Computed values

With r2SCAN + SOC, we obtain for electron carriers in ZrSc2Ag2S6 in P-31m (remark: The undoped crystal's own electrons and holes change the coefficient by 10 μV/K or more up to 10¹⁸ per cm³ at 900 K, and the second set's often at heavier doping and lower temperature too. Those values hang on the gap, and on giving electrons and holes the same relaxation time. r2SCAN usually makes a gap too narrow. HSE06 gives these bands a gap of 1.69 eV) a Seebeck coefficient (1e+18 cm⁻³ doping, 300 K) of -550 μV/K, a Seebeck coefficient (1e+19 cm⁻³ doping, 300 K) of -354 μV/K, a Seebeck coefficient (1e+20 cm⁻³ doping, 300 K) of -172 μV/K and a Seebeck coefficient (1e+21 cm⁻³ doping, 300 K) of -52 μV/K.

With r2SCAN meta-GGA, we obtain for Gd3Si2O8Br in Ima2 a net magnetization of 0.00 μB per atom.

Calculations on In2S2Se in R-3m with rMS-RPBEl yield a theoretical lowest direct band-gap energy E_dir of 0.824 eV.

With r2SCAN meta-GGA, we obtain for CaSr6Ba12 in R-3 a Sr local moment of 0.05 Bohr magnetons and a Ca local moment of -0.17 Bohr magnetons.

Calculations on titanium disilicide on top of germanium(110) with r2SCAN with HSE06 band edges yield a Schottky barrier Φn of 0.42 eV and a Schottky barrier Φp of 0.24 eV.

Calculations on ScAu5S4 in P-1 with PET-MAD-S 1.6 (machine-learned potential) yield a softest optical mode frequency at q = 0 (negative if unstable) of 24.05 cm⁻¹.

With r2SCAN+rVV10, we obtain for NiPt5Ge3 in Amm2 a volume of 14.7 Å³ per atom.

With HSE06 hybrid DFT, we obtain for Si2Se3S in C2 a theoretical Eg of 3.48 eV.

With r2SCAN meta-GGA, we obtain for Pd5Bi in Cmme an interband imaginary permittivity ε″ at 0.5 eV of 93, an interband imaginary permittivity ε″ at 0.75 eV of 68, an interband imaginary permittivity ε″ at 1 eV of 52, an interband imaginary permittivity ε″ at 1.25 eV of 41, an interband imaginary permittivity ε″ at 1.5 eV of 32 and an interband imaginary permittivity ε″ at 2 eV of 21.

With r2SCAN meta-GGA, we obtain for Gd2LiCsO4 in Cmcm a conduction-band effective mass of 0.80 m0.

With HSE06 hybrid DFT, we obtain for RuSrTeO6 in P312 a length of lattice vector a of 5.219 angstrom, a lattice parameter c of 5.381 angstrom, a theoretical density of 5.394 g/cm³, an average nearest-neighbor distance ⟨dNN⟩ of 2.005 angstrom, a shortest Sr–X distance (X in the first shell) of 2.554 angstrom and a distance from Sr to its farthest first-shell neighbor of 2.554 angstrom.

Calculations on an ultrathin sheet of ZrSeHI in R3m (2-layer slab) with HSE12s yield a theoretical lowest direct band-gap energy E_dir of 1.013 eV.

With r2SCAN meta-GGA, we obtain for Pt substituting for Au in CaAu4Cd2 in I4/mmm (1 in 16) a DOS within ~0.4 eV of EF of 0.281 states/eV per atom.

Calculations on TaAlSi in Fdd2 with r2SCAN meta-GGA yield a DOS at EF with SOC of 0.28 per eV per atom and a spin-orbit-corrected cohesive energy E_coh of 5.63 eV per atom.

Calculations on VCu3O6 in P-1 with HSE06 hybrid DFT yield a largest atom-resolved magnetic moment of 1.01 Bohr magnetons, a magnetisation μ0M of 0.00 T and an energy advantage of parallel spin alignment over the best alternative arrangement of -13 meV per magnetic atom.

Calculations on Pt10SiGe in P-1 with GAM yield a DOS within ~0.4 eV of EF of 0.820 states/eV per atom.

Calculations on NpLaBa2O6 in P2_1/c with r2SCAN+U yield a formation energy relative to the convex hull of 0.0 meV per atom and a theoretical density of 7.08 g/cm³.

Calculations on Y5Sc4In4 in I4/m with r2SCAN meta-GGA yield an average Bader volume per Y atom of 21.5 Å3, an average Bader volume per Sc atom of 16.2 Å3 and an average Bader volume per In atom of 45.0 Å3.

With r2SCAN+rVV10, we obtain for LaSr2NaSe4 in P2/m a formation energy relative to the convex hull of 25 meV per atom, a cohesive energy Ec of 4.68 eV per atom and a theoretical density of 4.65 g/cm³.

With r2SCAN+rVV10, we obtain for C15H14BrN3O4 in P2_1 a zz component of the Br electric-field-gradient tensor in its principal axis system of 6.08 ×10²¹ V/m², a Br quadrupolar asymmetry parameter ηQ of 0.60, an unsigned quadrupole coupling constant (QCC) of Br of 45.4 MHz and a highest NQR transition frequency for Br of 24.0 MHz.

With HSE06 hybrid DFT, we obtain for a neutral H interstitial in In4PAs3 in Pm (32-atom cell) a theoretical largest energy gap near the Fermi level of 0.584 eV and a theoretical energy gap between occupied and unoccupied states of 0.000 eV.

With r2SCAN + SOC, we obtain for p-type carriers in Sb2TeSe2 in R3m (remark: The undoped crystal's own electrons and holes change the coefficient by 10 μV/K or more up to 10¹⁹ per cm³ at 600 K and up to 10²⁰ at 900 K, and the second set's often at heavier doping and lower temperature too. Those values hang on the gap, and on giving electrons and holes the same relaxation time. r2SCAN usually makes a gap too narrow. HSE06 gives these bands a gap of 0.32 eV) a Seebeck coefficient (1e+18 cm⁻³ doping, 300 K) of 363 μV/K, a Seebeck coefficient (1e+19 cm⁻³ doping, 300 K) of 218 μV/K, a Seebeck coefficient (1e+20 cm⁻³ doping, 300 K) of 152 μV/K and a Seebeck coefficient (1e+21 cm⁻³ doping, 300 K) of 40 μV/K.

Calculations on SnAl4S7 in Pc with r2SCAN meta-GGA yield an electron effective mass at 2° from the a axis of 0.44 m0, an effective electron mass at 2° to the ab-plane normal of 0.91 m0 and an effective electron mass in the b direction of 5.6 m0.

With r2SCAN + SOC, we obtain for electrons in half-Heusler ScPtSb in F-43m (remark: The undoped crystal's own electrons and holes change the coefficient by 10 μV/K or more up to 10¹⁸ per cm³ at 600 K and up to 10¹⁹ at 900 K, and the second set's often at heavier doping and lower temperature too. Those values, of which some even have their sign reversed, hang on the gap, and on giving electrons and holes the same relaxation time. HSE06 gives these bands a gap of 0.79 eV) a Seebeck coefficient (1e+18 cm⁻³ doping, 900 K) of 110 μV/K, a Seebeck coefficient (1e+19 cm⁻³ doping, 900 K) of -243 μV/K, a Seebeck coefficient (1e+20 cm⁻³ doping, 900 K) of -370 μV/K and a Seebeck coefficient (1e+21 cm⁻³ doping, 900 K) of -186 μV/K.

With r2SCAN+rVV10, we obtain for MoWSe3S in P3m1 a distance between the nearest molybdenum and sulfur atoms of 2.43 angstrom, a distance between the nearest molybdenum and selenium atoms of 2.52 angstrom and a distance between the nearest tungsten and selenium atoms of 2.52 angstrom.

With DFT (PBEsol), we obtain for Li6PN in P-6m2 (superlattice with a 1 + 1 repeat) a formation energy per atom of -0.47 eV per atom.

Calculations on CdH2P2O7 in C2/c with HSE06 hybrid DFT yield a theoretical minimum direct band gap of 6.51 eV and a theoretical SOC-corrected band gap of 6.51 eV.

Calculations on Li4HfTiO6 in C2 with r2SCAN meta-GGA yield a formation energy relative to the convex hull of 21 meV per atom, a cohesive energy Ec of 5.78 eV per atom, a theoretical density of 5.11 g/cm³ and a formation energy E_f calculated with spin–orbit coupling (SOC) of -2.917 eV per atom.

Calculations on a missing Li atom in HfLi2O3 in C2/c (Wyckoff 4e, x = 0, y = 0.92, z = 0.25) with r2SCAN with HSE06 band edges (remark: further charges may be stable) yield a ZPL (e⁻ capture at q = 0) of 4.87 eV, a reorganisation energy λ for electron capture by a centre of charge 0 of 1.54 eV, a mean phonon energy of the q → q − 1 electron-capture transition with q = 0 of 55 meV, a HR factor S, lower limit (e⁻ capture, charge state 0) of 28.1, a classical energy barrier to non-radiative electron capture by the defect in charge state 0 of 1.80 eV and a free-to-bound emission peak (radiative electron capture, initial q = 0) of 3.33 eV.

Calculations on AlV2TiC2 in P6_3/mmc with r2SCAN meta-GGA yield a volume of 11.3 Å³ per atom.

Calculations on In2MnCsCl5 in I4/mcm with r2SCAN+U+rVV10 yield a hole effective mass in the ab plane of 0.61 m0 and an effective mass of holes in the c direction of 34 m0.

With r2SCAN+U, we obtain for PaMn2YO8 in C2 a per-atom electron population of the occupied Y(4d) states of 1.1, an occupied Y 4d band centre relative to the VBM of -2.88 eV, a per-atom electron population of the occupied Mn(3d) states of 4.8, an occupied Mn 3d band centre relative to the VBM of -3.83 eV, a per-atom electron population of the occupied Pa(6d) states of 1.5 and an occupied Pa 6d band centre relative to the VBM of -3.52 eV.